1. Ba2SiO3(CO3) (space group P1): r2SCAN net moment 0.00 μB/formula unit